DFT results

Crystal, Space group, Functional, Heat capacity at constant pressure at 300 K by r2SCAN [J/(mol K)]
TiTa2B2, P4/mbm, "r2SCAN, quasi-harmonic to first order, at constant pressure, with the electrons' part, if any", 101.5
WNi6Al, P4/mmm, "r2SCAN, quasi-harmonic to first order, at constant pressure, with the electrons' part, if any", 188.8
zircon-type ScAsO4, I4_1/amd, "r2SCAN, quasi-harmonic to first order, at constant pressure, with the electrons' part, if any", 108.6
CaAl4As4, P-3m1, "r2SCAN, quasi-harmonic to first order, at constant pressure, with the electrons' part, if any", 203.4